Simulation summary

tin silicide (SnSi$_3$) (space group P3m1); PET-OMAD-S (machine-learned potential); unit cell volume 369.8 Å³; number of formula units Z 4
Rb2K6Au2O (space group P-31m); DFT (r2SCAN); unit cell volume (Z = 1) 513.7 Å³; volume per atom 46.70 Å³
lithium silver chloride (Li$_4$AgCl$_5$) (space group C2/m); r²SCAN+rVV10; unit cell volume 350.4 Å³; number of atoms in the cell 20
K2EuSiSe5 (space group P21/c); vdW-DF2; unit cell volume 1114 Å³; number of atoms in the cell 36
VCs$_2$I$_2$Cl$_3$ (space group Cmmm); r²SCAN+U+rVV10; unit cell volume 566.2 Å³; number of formula units Z 2
Fe-Zn compound Fe$_3$Zn (space group I4/mmm); DFT (PBEsol); unit cell volume 93.07 Å³; number of atoms in the cell 8; volume per atom 11.63 Å³
Eu-Pd-In compound Eu$_2$Pd$_2$In (space group C2/c); DFT (r2SCAN); unit cell volume (20 atoms) 482.6 Å³; volume per atom 24.13 Å³
scandium tin oxide (Sc$_2$SnO) (space group R$\bar{3}$m); SevenNet-0 (machine-learned potential); unit cell volume (hexagonal axes, 12 atoms) 204.0 Å³; volume per atom 17.00 Å³
Pt-In-Al compound PtInAl$_2$ (space group P$\bar{3}$m1); PET-OMAD-S (machine-learned potential); unit cell volume (Z = 1) 80.58 Å³
GeSi$_7$ (space group Pmm2); PET-OMat-S (machine-learned potential); unit cell volume 166.1 Å³; number of formula units Z 1
W-Mo compound W$_2$Mo$_5$ (space group I4/mmm); DFT (r2SCAN); unit cell volume (14 atoms) 219.9 Å³
Au2TlBiCl6 (space group R-3); MACE-MPA-0 (machine-learned potential); unit cell volume (hexagonal axes, 30 atoms) 994.6 Å³
tungsten aluminum boride (WAl$_3$B$_8$) (space group P6/mmm); DFT (r2SCAN); unit cell volume 102.4 Å³; number of formula units Z 1; volume per atom 8.530 Å³
WMoTe2S2 (space group Pmc21); r²SCAN+rVV10; unit cell volume (12 atoms) 256.9 Å³
thorium hafnium tin carbide (Th$_2$HfSnC$_2$) (space group P6$_3$/mmc); DFT (PBEsol); unit cell volume 234.8 Å³; number of atoms in the cell 12
potassium fluoroselenite (space group P2$_1$/m); r²SCAN+rVV10; unit cell volume (Z = 2) 176.1 Å³; volume per atom 17.61 Å³
pyrite-type CdS2 (space group Pa-3); HSEsol; unit cell volume (Z = 4) 246.6 Å³
ZnGeTe2 (space group P4/mmm); DFT (PBEsol); unit cell volume 95.94 Å³; number of formula units Z 1; volume per atom 23.99 Å³
Ba2Ru2O7 (space group Ima2); DFT (r2SCAN); unit cell volume (44 atoms) 619.5 Å³; volume per atom 14.08 Å³
SnSi$_2$Ge$_3$ (space group P3m1); MACE-MPA-0 (machine-learned potential); unit cell volume 144.4 Å³; number of atoms in the cell 6
YHfPt4Al2 (space group P-6m2); DFT (PBEsol); unit cell volume 140.1 Å³; number of atoms in the cell 8; volume per atom 17.51 Å³
TiSn$_2$Se$_4$S$_2$ (space group C2/m); r²SCAN+D3(BJ); unit cell volume 432.9 Å³; number of atoms in the cell 18; volume per atom 24.05 Å³
Zr3MnO (space group Pm-3m); PBEsol+U (remark: doubtful); unit cell volume 87.04 Å³; number of formula units Z 1
HgZn$_2$Se$_2$Te (space group Cm); PET-OMat-S (machine-learned potential); unit cell volume 332.8 Å³; number of formula units Z 2